Zr4InBi2 (I-42d) was studied in DFT (r2SCAN), where its average QTAIM atomic volume of Zr equals 18.4 Å^3, its average QTAIM atomic volume of In equals 29.6 Å^3 and its average QTAIM atomic volume of Bi equals 32.7 Å^3. Co16Hf6Si7 (Fm-3m) was studied in Meep, on r2SCAN, where its wire-grid polarisation extinction ratio for 365 nm light equals 30.0 dB and its transmission of the wire grid at 365 nm equals 67 %. Within r2SCAN+rVV10, C13H9Fe2NO6S (P-1) is found to have a n(N 2p) per atom summed over filled states of 3.6, a barycentre of the filled part of the N 2p band referenced to the valence band edge Ev of -5.59 eV, a n(H 1s) per atom summed over filled states of 0.7, a barycentre of the filled part of the H 1s band referenced to the valence band edge Ev of -6.15 eV, a n(Fe 3d) per atom summed over filled states of 6.8 and a barycentre of the filled part of the Fe 3d band referenced to the valence band edge Ev of -1.86 eV. Within DFT (r2SCAN), MoV2Se8 (Cmm2) is found to have a cell volume per atom of 31.2 Å³ per atom. Within DFT (r2SCAN), Al5In2Sb7 (I-4m2) is found to have a ΔHf of -0.25 eV atom⁻¹. Ru2HoSiC (Cmcm) was studied in DFT (r2SCAN), where its n(Ho 5d) per atom summed over filled states equals 2.0, its n(Ru 4d) per atom summed over filled states equals 7.3, its DOS-weighted average of E − EF over occupied Ru 4d states equals -3.07 eV, its n(Si 3p) per atom summed over filled states equals 2.8, its DOS-weighted average of E − EF over occupied Si 3p states equals -3.78 eV and its n(C 2p) per atom summed over filled states equals 3.0. Within DFT (r2SCAN), In2Pd6As (P-62m) is found to have a mean imaginary dielectric constant ε₂ due to interband transitions at wavelengths of 800 to 2500 nm of 24. CrFeY2O6 (P21/c) was studied in r2SCAN+U and HSE06, where its εs equals 20.0. Within DFT (r2SCAN), HgCdC2O6 (C2/c) is found to have a ΔE(VB1–VB2) of 0.00 eV. Within hybrid DFT (HSE06), SrGe2O3S2 (P21/c) is found to have a theoretical energy gap of 3.84 eV. Experiment gives SrGe2O3S2 (monoclinic) a band gap of 3.73 eV. Within r2SCAN+SOC, VHfGe4 (C2/m) is found to have a ΔHf of -0.14 eV atom⁻¹. K2Au2NpSe4 (C2/m) was studied in r2SCAN+rVV10, where its theoretical energy gap equals 0.45 eV. IrCo3La2P4 (P-4m2) was studied in DFT (r2SCAN), where its unscreened plasma frequency equals 2.60 eV, its √⟨v_F²⟩ equals 2.90 ×10⁵ m/s, its resistivity–mean free path product (ρλ) equals 25.6 ×10⁻¹⁶ Ω m², its ωp,min equals 1.83 eV, its maximum plasma frequency equals 2.91 eV and its ρλ along the most favorable axis equals 21.5 ×10⁻¹⁶ Ω m². PtNi7Si8(-111) surface (P-1) (terminated by 2 Si over 2 Ni and Ni2Si2) was studied in DFT (r2SCAN), where its specific surface energy equals 1.67 J/m2. Fr2AgAlF6 (Fm-3m) was studied in DFT (r2SCAN), where its shear modulus of elasticity equals 7.0 GPa, its elastic modulus (E) equals 20.2 GPa, its transverse contraction ratio equals 0.43, its ρ equals 6.74 g/cm^3, its K equals 50.4 GPa and its universal anisotropy index A^U equals 27. Within r2SCAN+rVV10, K5FrI6 (C2/m) is found to have an E_hull of 23 meV per atom, a ρ of 3.56 g/cm^3 and an energy of formation including the spin-orbit interaction of -1.665 eV atom⁻¹.